Computed values

Task: estimate the r²SCAN result for the Mn3Fe (2 1 2) surface (P4/mmm).
Answer: E_vac − EF 4.29 eV

Task: estimate the r²SCAN result for the Rh3Sn2Bi (0001) surface (P-62m).
Answer: E_vac − EF 4.47 eV

Q: What does v2-sregTM give for the HfRhPtIn (1 0 0) surface (I-4m2) (4.2 Å thin film)?
A: The E_vac − EF is 4.21 eV.

Q: What does r²SCAN give for the Ca2Ir3PdGa4 (0 0 1) surface (P-4m2) (top layer Ga, then IrPd)?
A: The E_vac − EF is 4.46 eV.

Task: estimate the r²SCAN result for the (100) surface of Pd5Te2 (C2/c).
Answer: E_vac − EF 4.71 eV

Task: estimate the r²SCAN result for the (210) surface of YRh2In (Fm-3m).
Answer: E_vac − EF 3.50 eV

Task: estimate the GGA-PBEsol result for a (101)-cut slab of Fe4CoSi (≈11-Å-thick layer with the outermost Fe substituted by Mn, indices in the ordered crystal's lattice basis).
Answer: E_vac − EF 4.10 eV

Q: What does r²SCAN give for the YCu4Al8 (1 0 0) surface (I4/mmm) (top layer Al, then Al and 4 Cu)?
A: The E_vac − EF is 4.40 eV.